Simulation summary

Within r2SCAN, Sc3GaAl3 in Imm2 is found to have an E_hull of 65 meV atom⁻¹, a cohesive energy per atom of 4.18 eV per atom, a D(EF) of 0.50 per eV per atom, a bare linear specific-heat coefficient γb of 8.19 mJ/(mol K²) and a ρ of 3.55 g/cm3. hexagonal Ru₃Rh intermetallic in P6₃/mmc was studied in r2SCAN, where its E_hull equals 12 meV atom⁻¹, its cohesive energy per atom equals 6.08 eV per atom, its D(EF) equals 0.85 per eV per atom, its bare linear specific-heat coefficient γb equals 8.04 mJ/(mol K²) and its ρ equals 12.46 g/cm3. SrSc2Pt9 in R-3m was studied in r2SCAN, where its E_hull equals 183 meV atom⁻¹, its cohesive energy per atom equals 5.90 eV per atom, its D(EF) equals 0.80 per eV per atom, its bare linear specific-heat coefficient γb equals 22.6 mJ/(mol K²), its ρ equals 14.89 g/cm3 and its E_form (SOC) equals -0.805 eV per atom. Within r2SCAN+rVV10, trigonal gadolinium nickel bromide (GdNiBr) in P3̄m1 is found to have an E_hull of 2 meV atom⁻¹, a cohesive energy per atom of 4.72 eV per atom, a D(EF) of 0.61 per eV per atom, a bare linear specific-heat coefficient γb of 4.35 mJ/(mol K²) and a ρ of 6.82 g/cm3.